DFT results

Sc2InAlO6 [R3] was studied in MACE-MPA-0 (machine-learned potential), where its unit cell volume (hexagonal axes) equals 341.0 Å³ and its number of formula units Z equals 3.
Within rev-vdW-DF2, Au2As2SeS [Pc] is found to have a unit cell volume of 271.6 Å³ and a number of formula units Z of 2.
BaTa₂S₆ [P3̄1m, No. 162] was studied in DFT-PBEsol, where its unit cell volume (9 atoms) equals 227.9 Å³.
chalcopyrite ZnGeAs₂ was studied in DFT-PBE, where its unit cell volume (16 atoms) equals 375.8 Å³ and its volume per atom equals 23.49 Å³.